compound & space group & case & method & remark & result \\
\hline
Rh2O3(II)-type alumina & - & Mg-for-Al substitution & r2SCAN with HSE06 band edges & further charges may be stable & unpaired electrons (charge 0) 1; unpaired electrons (charge -1) 0.00 \\
orthorhombic vanadium pentoxide & No. 59 & C-for-O substitution, crystallographic site 2a located at 0.25, 0.25, 1.01 & r2SCAN+rVV10 with HSE06 band edges & further charges may be stable & unpaired electrons (charge +4) 0.00; unpaired electrons (charge +3) 1 \\
chalcopyrite copper indium diselenide & No. 122 & Cu-on-In antisite defect & r2SCAN with HSE06 band edges & - & unpaired electrons (charge 0) 2; unpaired electrons (charge -1) 1 \\
olivine-type Mg$_2$SiS$_4$ & - & S vacancy, on the 8d position, fractional coordinates 0.17, 0.52, 0.25 & r2SCAN with HSE06 band edges & further charges may be stable & unpaired electrons (charge +2) 0.00; unpaired electrons (charge +1) 1; unpaired electrons (charge 0) 0.00 \\
cubic Pa$_3$Rh$_3$Sb$_4$ & No. 220 & O-for-Sb substitution & r2SCAN with HSE06 band edges & - & unpaired electrons (charge +1) 0.00; unpaired electrons (charge -1) 2; unpaired electrons (charge -2) 3 \\
MoS2 & P63/mmc & Ta on Mo's site & r2SCAN+rVV10 with HSE06 band edges & further charges may be stable; The perfect crystal gains by a distortion that a defect or a carrier set off in another calculation, so it is probably unstable at 0 K, and these numbers are for the undistorted form & unpaired electrons (charge 0) 1; unpaired electrons (charge -1) 0.00 \\
T2-MgAl$_2$C$_2$ & No. 164 & C-on-Al antisite defect & r2SCAN with HSE06 band edges & - & unpaired electrons (charge +1) 0.00; unpaired electrons (charge 0) 1; unpaired electrons (charge -1) 0.00; unpaired electrons (charge -2) 1 \\
LiBO2 & I-42d & B vacancy & r2SCAN with HSE06 band edges & - & unpaired electrons (charge +3) 0.00; unpaired electrons (charge +2) 1; unpaired electrons (charge +1) 0.00; unpaired electrons (charge -2) 1; unpaired electrons (charge -3) 0.00 \\
trigonal SrCa$_2$Se$_3$ & No. 164 & N-for-Se substitution, crystallographic site 2d, x/a = 1/3, y/b = 2/3, z/c = 0.82 & r2SCAN+rVV10 with HSE06 band edges & - & unpaired electrons (charge +2) 1; unpaired electrons (charge 0) 1; unpaired electrons (charge -1) 0.00 \\
antifluorite sodium selenide & - & F-for-Se substitution & r2SCAN+rVV10 with HSE06 band edges & - & unpaired electrons (charge +1) 0.00; unpaired electrons (charge 0) 1 \\
monoclinic ordered Mg$_{0.25}$Zn$_{0.75}$O & No. 8 & Li-for-Zn substitution, crystallographic site 2a located at 0.25, 0, 0.91 & r2SCAN with HSE06 band edges & further charges may be stable & unpaired electrons (charge 0) 1; unpaired electrons (charge -1) 0.00 \\
trigonal yttrium oxysulfide & - & Cr-for-Y substitution & r2SCAN with HSE06 band edges & - & unpaired electrons (charge +2) 1; unpaired electrons (charge +1) 2; unpaired electrons (charge 0) 3; unpaired electrons (charge -1) 4; unpaired electrons (charge -2) 3 \\
cubic Sc2O3 & Ia-3 & C on O's site & r2SCAN with HSE06 band edges & - & unpaired electrons (charge +4) 0.00; unpaired electrons (charge +2) 2; unpaired electrons (charge +1) 1; unpaired electrons (charge 0) 0.00; unpaired electrons (charge -1) 1 \\
W2MoSe6 & P-6m2 & Re on Mo's site & r2SCAN+rVV10 with HSE06 band edges & - & unpaired electrons (charge +1) 0.00; unpaired electrons (charge 0) 1 \\
AlN (aluminum nitride) & - & Ru-for-Al substitution & r2SCAN with HSE06 band edges & - & unpaired electrons (charge -3) 2 \\
SrCa2O3 & P-3m1 & O vacancy, site 1b at 0 0 0.5 & r2SCAN with HSE06 band edges & further charges may be stable & unpaired electrons (charge +2) 0.00; unpaired electrons (charge +1) 1; unpaired electrons (charge 0) 0.00 \\
Bi4GeSe7 & P-3m1 & Se vacancy, site 2d at 1/3 2/3 0.65 & r2SCAN+rVV10 with HSE06 band edges & By its imaginary polar vibration the perfect crystal would distort at 0 K, and these numbers are for the undistorted form & unpaired electrons (charge +2) 0.00; unpaired electrons (charge +1) 1; unpaired electrons (charge 0) 0.00 \\
double perovskite lanthanum magnesium titanate & - & N-for-O substitution, 4e site (0.26, 0.71, 0.04) & r2SCAN with HSE06 band edges & further charges may be stable & unpaired electrons (charge +3) 0.00; unpaired electrons (charge +2) 1; unpaired electrons (charge 0) 1; unpaired electrons (charge -1) 0.00 \\
monoclinic MgZn$_2$(AsO$_4$)$_2$ & No. 14 & Zn vacancy & r2SCAN with HSE06 band edges & further charges may be stable & unpaired electrons (charge +2) 0.00; unpaired electrons (charge +1) 1; unpaired electrons (charge 0) 0.00; unpaired electrons (charge -1) 1; unpaired electrons (charge -2) 0.00 \\
orthorhombic BaB$_2$Se$_4$ & No. 66 & N-for-Se substitution, crystallographic site 8l, atomic coordinates 0.25, 0.89, 0 & r2SCAN+rVV10 with HSE06 band edges & - & unpaired electrons (charge +1) 0.00; unpaired electrons (charge 0) 1; unpaired electrons (charge -1) 0.00 \\
orthorhombic NaP (sodium monophosphide) & No. 19 & N-for-P substitution, crystallographic site 4a located at 0.11, 0.56, 0.53 & r2SCAN with HSE06 band edges & - & unpaired electrons (charge +1) 1; unpaired electrons (charge 0) 0.00; unpaired electrons (charge -1) 1 \\
monoclinic In$_2$Ti$_2$O$_7$ & No. 12 & Cl-for-O substitution, Wyckoff position 8j (0.23, 0.17, 0.21) & r2SCAN with HSE06 band edges & further charges may be stable & unpaired electrons (charge +1) 0.00; unpaired electrons (charge 0) 1 \\
monoclinic La$_2$SiO$_5$ (lanthanum oxyorthosilicate) & No. 15 & Zr-for-La substitution, Wyckoff site 8f, x = 0.15, y = 0.12, z = 0.83 & r2SCAN with HSE06 band edges & - & unpaired electrons (charge +1) 0.00; unpaired electrons (charge 0) 1 \\
orthorhombic Bi$_2$O$_2$(TeO$_3$) & No. 39 & Te vacancy & r2SCAN+rVV10 with HSE06 band edges & further charges may be stable & unpaired electrons (charge +2) 2; unpaired electrons (charge +1) 1; unpaired electrons (charge -1) 1; unpaired electrons (charge -4) 0.00 \\
rhombohedral ordered PbZr$_{0.5}$Ti$_{0.5}$O$_3$ & No. 160 & Nb-for-Zr substitution & r2SCAN with HSE06 band edges & - & unpaired electrons (charge +1) 0.00; unpaired electrons (charge 0) 1; unpaired electrons (charge -1) 2 \\
monoclinic Ge(TeO$_3$)$_2$ & No. 14 & Ge-on-Te antisite defect & r2SCAN with HSE06 band edges & further charges may be stable & unpaired electrons (charge 0) 0.00; unpaired electrons (charge -1) 1; unpaired electrons (charge -2) 0.00 \\
B2AsP & P-4m2 & interstitial P & r2SCAN with HSE06 band edges & - & unpaired electrons (charge 0) 1; unpaired electrons (charge -1) 0.00 \\
tetragonal BaZrO$_3$ (barium zirconate) & No. 140 & La-for-Ba substitution & r2SCAN with HSE06 band edges & further charges may be stable & unpaired electrons (charge +1) 0.00; unpaired electrons (charge 0) 1 \\
double perovskite barium indium niobate & - & Mg-for-In substitution & r2SCAN with HSE06 band edges & - & unpaired electrons (charge +2) 1; unpaired electrons (charge +1) 0.00; unpaired electrons (charge -1) 0.00 \\
alpha-quartz SiO2 & P3221 & Cr on Si's site & r2SCAN with HSE06 band edges & - & unpaired electrons (charge +2) 0.00; unpaired electrons (charge +1) 1; unpaired electrons (charge 0) 2; unpaired electrons (charge -1) 3; unpaired electrons (charge -2) 4 \\
orthorhombic CsAs$_2$Se$_3$ & No. 62 & I-for-Se substitution, Wyckoff site 4c, atomic coordinates 0.09, 0.25, 0.59 & r2SCAN+rVV10 with HSE06 band edges & - & unpaired electrons (charge +1) 0.00; unpaired electrons (charge 0) 1; unpaired electrons (charge -1) 0.00 \\
ilmenite-type magnesium titanate & - & H interstitial & r2SCAN with HSE06 band edges & - & unpaired electrons (charge +1) 0.00; unpaired electrons (charge 0) 1; unpaired electrons (charge -1) 0.00 \\